Ti$_3$Co [No. 221] | PET-OMat-S (machine-learned potential) | volume of the unit cell: 60.91 Å³ | number of atoms in the cell: 4
PbO [P63mc] | DFT-LDA | volume of the conventional unit cell (Z = 4): 159.3 Å³ | volume per atom: 19.91 Å³
WO$_2$ [No. 225] | PET-OMat-S (machine-learned potential) | cell volume V: 128.4 Å³ | number of formula units Z: 4
LaNiO$_6$Cl [No. 149] | GGA-PBEsol (remark: not the ground state) | unit-cell volume (9 atoms): 105.7 Å³
zinc-blende CdS [F-43m] | r²SCAN | unit cell volume: 203.6 Å³ | number of formula units Z: 4
Tl3MoF6 [I4/m] | r²SCAN | volume of the unit cell: 382.2 Å³ | number of formula units Z: 2
Zr$_2$TiN [No. 194] | r²SCAN | volume of the unit cell: 134.4 Å³ | number of formula units Z: 2
CaSmAlO4 [I4mm] | r²SCAN | unit-cell volume (14 atoms): 160.9 Å³ | volume per atom: 11.49 Å³
NiCu$_3$In$_2$ [No. 164] | TM | cell volume V (Z = 1): 84.45 Å³ | volume per atom: 14.07 Å³
MgZnO$_2$ [No. 166] | r²SCAN | unit cell volume (hexagonal axes, 12 atoms): 114.1 Å³
δ-MoN [No. 186] | GGA-PBEsol | volume of the unit cell (Z = 8): 157.4 Å³
CuAl [No. 166] | GGA-PBEsol | volume of the conventional unit cell (hexagonal axes, 6 atoms): 80.39 Å³ | volume per atom: 13.40 Å³